Calculated properties

At the r2SCAN+rVV10 level, CrSi2-type Sn2Hf shows a ρ of 10.47 g/cm³, an energy relative to competing phases of -36 meV per atom, an E_coh per atom of 4.86 eV atom⁻¹ and a total density of states (TDOS) at EF of 0.38 per eV per atom.

At the r2SCAN+rVV10 level, Y2NICl2 (C2/m) shows a ρ of 3.95 g/cm³, an energy relative to competing phases of 41 meV per atom and an E_coh per atom of 5.16 eV atom⁻¹.

According to r2SCAN+rVV10, amorphous Zn51In33Mg16 oxide (remark: a learned potential made the glass) has a mass density of 5.65 g/cm³.

At the r2SCAN meta-GGA level, IrCo2V2 (No. 127) shows a ρ of 11.3 g/cm³.

According to r2SCAN+rVV10, GaBeSiP3 (No. 17) has a ρ of 3.11 g/cm³, an energy relative to competing phases of 17 meV per atom and an E_coh per atom of 4.19 eV atom⁻¹.

According to r2SCAN+rVV10, Ge3As6S (No. 12) has a ρ of 4.87 g/cm³, an energy relative to competing phases of 22 meV per atom and an E_coh per atom of 3.45 eV atom⁻¹.

According to r2SCAN meta-GGA, Fe2PuSi2 (No. 12) has a ρ of 8.68 g/cm³.

At the r2SCAN meta-GGA level, Ba2AsO4F (No. 12) shows a ρ of 5.38 g/cm³ and an E_coh per atom of 5.21 eV atom⁻¹.

At the r2SCAN meta-GGA level, CsTaOBrCl3 (P1) shows a ρ of 4.231 g/cm³, a nearest-neighbor distance averaged over all atoms of 2.396 Å, a cell length a of 3.960 Å, a lattice constant b of 6.875 Å, a c of 8.176 Å and an average first-shell bond length around the Ta site of 1.805 Å.

According to r2SCAN meta-GGA, AlAg2BSe4 (No. 82) has a ρ of 5.42 g/cm³, an energy relative to competing phases of 38 meV per atom and an E_coh per atom of 3.63 eV atom⁻¹.

According to HSE06 hybrid DFT, ZnCdTe2 (No. 115) has a ρ of 5.604 g/cm³, a nearest-neighbor distance averaged over all atoms of 2.735 Å, a cell length a of 4.481 Å, a c of 12.78 Å and an average nearest-neighbor distance at the 4-coordinate Cd site of 2.822 Å.

According to r2SCAN+U, Cr2O5 (No. 12) has a ρ of 2.91 g/cm³ and an energy relative to competing phases of 51 meV per atom.

At the r2SCAN meta-GGA level, full-Heusler MnFe2Si shows a ρ of 7.49 g/cm³, an energy relative to competing phases of 85 meV per atom, an E_coh per atom of 4.49 eV atom⁻¹ and a total density of states (TDOS) at EF of 0.58 per eV per atom.

At the DFT (PBEsol) level, Au10VTa (No. 44) (remark: not the ground state) shows a ρ of 18.23 g/cm³, a nearest-neighbor distance averaged over all atoms of 2.787 Å, a cell length a of 8.516 Å, a lattice constant b of 9.574 Å, a c of 4.918 Å and a mean interatomic distance between tantalum and its 12 nearest neighbouring atoms of 2.858 Å.

At the DFT (PBEsol) level, GaV3C2 (No. 194) shows a ρ of 6.42 g/cm³, an energy relative to competing phases of -1 meV per atom and a total density of states (TDOS) at EF of 0.55 per eV per atom.

At the r2SCAN meta-GGA level, Ga2Mn (No. 2) shows a ρ of 7.12 g/cm³, an energy relative to competing phases of 84 meV per atom, an E_coh per atom of 3.07 eV atom⁻¹ and a total density of states (TDOS) at EF of 0.47 per eV per atom.

At the r2SCAN+rVV10 level, NaInSe2 (R-3m) shows a ρ of 5.19 g/cm³ and an E_coh per atom of 3.31 eV atom⁻¹.

At the r2SCAN meta-GGA level, Mn8Ti2ZrHf (No. 160) shows a ρ of 7.34 g/cm³, an E_coh per atom of 4.06 eV atom⁻¹ and a total density of states (TDOS) at EF of 0.65 per eV per atom.

At the r2SCAN meta-GGA level, TiZr2Lu5N8 (No. 166) shows a ρ of 10.21 g/cm³, an energy relative to competing phases of 38 meV per atom, an E_coh per atom of 6.75 eV atom⁻¹ and a total density of states (TDOS) at EF of 0.22 per eV per atom.

According to r2SCAN meta-GGA, Sm2CF2 (No. 164) (remark: 4f levels left out) has a ρ of 7.31 g/cm³.

According to r2SCAN meta-GGA, Y3AsS3 (No. 221) has a ρ of 4.15 g/cm³, an energy relative to competing phases of 136 meV per atom and an E_coh per atom of 5.54 eV atom⁻¹.

According to r2SCAN+U, AgPb2Zn2GaW2O12 (Pm) has a ρ of 7.09 g/cm³ and an energy relative to competing phases of 145 meV per atom.

According to r2SCAN+rVV10, amorphous La95Hf5 oxide (remark: a learned potential made the glass) has a mass density of 6.369 g/cm³, a Young modulus of 74.446 GPa, an average cation CN of 6.325, an average nearest-neighbor bond length of 2.436 Å and a ΔEf of -3.655 eV atom⁻¹.

According to r2SCAN meta-GGA, GaMoB (No. 63) has a ρ of 8.41 g/cm³, an E_coh per atom of 5.19 eV atom⁻¹ and a total density of states (TDOS) at EF of 0.23 per eV per atom.

At the HSE06 hybrid DFT level, LiBrF6 (No. 166) shows a ρ of 2.684 g/cm³, a nearest-neighbor distance averaged over all atoms of 2.004 Å, a cell length a of 5.355 Å and a c of 15.01 Å.

At the r2SCAN meta-GGA level, a random alloy of Ru0.75Co0.25Si (P213) shows a ρ of 7.90 g/cm³.

According to r2SCAN+rVV10, Bi5Sn3Tb (No. 156) (spin-restricted) has a ρ of 8.29 g/cm³ and a total density of states (TDOS) at EF of 0.164 per eV per atom.

According to r2SCAN+rVV10, non-crystalline Te79Ag21 (remark: a learned potential made the glass) has a mass density of 6.543 g/cm³, a Young modulus of 28.023 GPa, an average CN of 3.571, an average nearest-neighbor bond length of 2.878 Å and a ΔEf of 0.068 eV atom⁻¹.

At the r2SCAN+rVV10 level, Be2SiTe4 (I-42m) shows a ρ of 4.78 g/cm³, an energy relative to competing phases of 140 meV per atom and an E_coh per atom of 3.39 eV atom⁻¹.

At the r2SCAN meta-GGA level, Al3Cu2 (No. 164) shows a ρ of 4.75 g/cm³, an E_coh per atom of 3.91 eV atom⁻¹ and a total density of states (TDOS) at EF of 0.192 per eV per atom.

According to r2SCAN+rVV10, Heusler InPd2Sc has a ρ of 9.00 g/cm³, an energy relative to competing phases of -50 meV per atom, an E_coh per atom of 4.83 eV atom⁻¹ and a total density of states (TDOS) at EF of 0.47 per eV per atom.

At the rev-vdW-DF2 level, Nb3S2 (No. 139) shows a ρ of 6.65 g/cm³, an energy relative to competing phases of 72 meV per atom and a total density of states (TDOS) at EF of 0.43 per eV per atom.